Calculated properties

With PET-MAD, harmonic, on a structure that the potential relaxed and DFT didn't, we obtain for Mg3Ba2O5 (Pmmn, no. 59) an upper-to-lower edge frequency ratio of the lowest phonon band gap (machine-learning potential, 1 if no gap) of 1, a zero-point energy from a machine-learned potential of 57.9 meV/atom and a S_vib (298 K, MLIP) of 218 J/(mol K).

With r²SCAN, we obtain for NiMnY2Ge4 (Amm2, no. 38) an E_hull of 95 meV/atom, a cohesive energy per atom of 4.55 eV atom⁻¹, a density of states at the Fermi level of 0.50 per eV per atom, a bare linear specific-heat coefficient γ_b of 9.36 mJ/(mol K²) and a ρ of 6.51 g/cc.

Calculations on Mg6La2Si3 (P-62m, no. 189) with r²SCAN yield an E_hull of 23 meV/atom, a cohesive energy per atom of 3.30 eV atom⁻¹, a density of states at the Fermi level of 0.13 per eV per atom, a bare linear specific-heat coefficient γ_b of 3.4 mJ/(mol K²) and a ρ of 3.32 g/cc.

With r²SCAN, we obtain for icosahedral boron arsenide (B6As) a phonon entropy at 50 K of 0.7 J/(mol K), a phonon entropy at 100 K of 6.3 J/(mol K), a phonon entropy at 200 K of 28.0 J/(mol K), a phonon entropy at 298 K of 54.6 J/(mol K), a phonon entropy at 600 K of 135.1 J/(mol K) and a phonon entropy at 1000 K of 212.8 J/(mol K).

Calculations on MgSc5Sb6 (C2/m, no. 12) with r2SCAN+rVV10 yield an E_hull of 48 meV/atom, a cohesive energy per atom of 4.27 eV atom⁻¹, a density of states at the Fermi level of 0.21 per eV per atom, a bare linear specific-heat coefficient γ_b of 5.9 mJ/(mol K²), a ρ of 5.34 g/cc and a formation enthalpy with spin-orbit coupling of -0.966 eV atom⁻¹.

With r²SCAN, we obtain for TaTi3Ge2C2 (P3m1, no. 156) an E_hull of 6 meV/atom, a cohesive energy per atom of 6.43 eV atom⁻¹, a density of states at the Fermi level of 0.40 per eV per atom, a bare linear specific-heat coefficient γ_b of 7.60 mJ/(mol K²), a ρ of 7.61 g/cc and a formation enthalpy with spin-orbit coupling of -0.810 eV atom⁻¹.

Calculations on V3Mo5 (Im-3m) with r²SCAN yield a lowest zone-center optical phonon frequency (negative if imaginary) of 188.6 cm⁻¹, an average linear CTE at 300 K of 5.556 ppm/°C, an overall Grueneisen parameter (T = 300 K) of 1.586, a molar heat capacity at constant pressure and 300 K of 186.24 J/(mol K) and an entropy at 298.15 K of 211.84 J/(mol K).

With r²SCAN, we obtain for CoTa4As (I422, no. 97) an E_hull of 0.0 meV/atom, a cohesive energy per atom of 6.95 eV atom⁻¹, a density of states at the Fermi level of 0.31 per eV per atom, a bare linear specific-heat coefficient γ_b of 4.44 mJ/(mol K²), a ρ of 14.88 g/cc and a formation enthalpy with spin-orbit coupling of -0.394 eV atom⁻¹.

With PBEsol+DMFT, we obtain for chromium diarsenide (CrAs2) (C2/m, no. 12) (ε_[001] = +4.5%, uniaxial) a Sommerfeld coefficient of 4.359 mJ/(mol K²).

With PBEsol+DMFT, we obtain for CoNi5S8 (F-43m) (+0.8% uniaxial strain along [110]) a Sommerfeld coefficient of 22.89 mJ/(mol K²).

Calculations on MnP-type nickel germanide (NiGe) with PBEsol+DMFT yield a Sommerfeld coefficient of 1.430 mJ/(mol K²).

With r2SCAN+U, we obtain for VMnO3-I a phonon entropy at 50 K of 3.5 J/(mol K), a phonon entropy at 100 K of 18.0 J/(mol K), a phonon entropy at 200 K of 55.5 J/(mol K), a phonon entropy at 298 K of 90.0 J/(mol K), a phonon entropy at 600 K of 165.0 J/(mol K) and a phonon entropy at 1000 K of 226.0 J/(mol K).

Calculations on Fe3Sc2Ge (P63/mmc, no. 194) with r²SCAN yield an E_hull of 44 meV/atom, a cohesive energy per atom of 4.71 eV atom⁻¹, a density of states at the Fermi level of 0.18 per eV per atom, a bare linear specific-heat coefficient γ_b of 2.58 mJ/(mol K²) and a ρ of 6.11 g/cc.

With r2SCAN, harmonic, at constant volume, we obtain for KBa5PoB3O9 (I4/mcm, no. 140) a r²SCAN-calculated harmonic lattice heat capacity C_v at 298 K of 359 J/(mol K).

Calculations on Ti2PSe2 (C2/m, no. 12) with PBEsol+DMFT yield a Sommerfeld coefficient of 5.745 mJ/(mol K²).

Calculations on Cr3Si-type PtNb3 with r²SCAN yield a lowest zone-center optical phonon frequency (negative if imaginary) of 56.23 cm⁻¹, an average linear CTE at 300 K of 6.413 ppm/°C, an overall Grueneisen parameter (T = 300 K) of 1.769, a molar heat capacity at constant pressure and 300 K of 99.36 J/(mol K) and an entropy at 298.15 K of 145.12 J/(mol K).